Simulation summary

aluminum monoxycarbide (Al2CO) (Pna2_1), at T = 300 K / DFT-r2SCAN / lattice thermal conductivity: 32 W/(m K) / isotopically pure lattice thermal conductivity: 32 W/(m K) / lattice thermal conductivity in 100 nm grains: 20 W/(m K) / lattice thermal diffusivity: 13 mm²/s / isochoric heat capacity: 2.45 MJ/(m³ K) / heat capacity weighted anharmonic linewidth percent of frequency: 0.65